Calculated properties

* pyrite-type osmium diselenide: optB86b-vdW calculated energy gap 0.0 eV
* CsH2PO3S in Cm: TPSS calculated energy gap 5.0 eV
* Mn₈N in I4/mmm, #139: DFT (r2SCAN) calculated energy gap 0.0 eV
* NbMgGe in P4/nmm, #129: DFT (r2SCAN) calculated energy gap 0.0 eV
* CdHg₃Se₄ in Pmn2₁, #31: hybrid DFT (HSE06) calculated energy gap 0.3 eV
* C₈H₆N₂O₅W in P1̄, #2: hybrid DFT (HSE06) calculated energy gap 3.6 eV
* AlZnCa in C2/m, #12: DFT-PBEsol calculated energy gap 0.0 eV
* TmPS in Pnma, #62: hybrid DFT (HSE06) (remark: 4f levels left out) calculated energy gap 0.6 eV
* GaZr6N4 in Cmcm: DFT (r2SCAN) calculated energy gap 0.0 eV
* AlY₂La in Immm, #71: DFT (r2SCAN) calculated energy gap 0.0 eV
* Sc2Te3 in R-3c: r2SCAN+rVV10 calculated energy gap 0.6 eV
* CuBiS2 in Pnma, -2.4% uniaxial strain along [001]: hybrid DFT (HSE06) calculated energy gap 1.2 eV; vs expt.: unstrained CuBiS2 (Pnma): band gap 1.65 eV (approximate value)
* GaGe₃PS₆ in R3m, #160: HSEsol calculated energy gap 2.0 eV
* Ti2Te3 in C2/m: hybrid DFT (HSE06) calculated energy gap 0.0 eV
* PbCoRuO₆ in P312, #149: DFT (LDA) calculated energy gap 0.0 eV
* CuPtBa₂Sb₂ in P6̄m2, #187: MN12-SX calculated energy gap 0.0 eV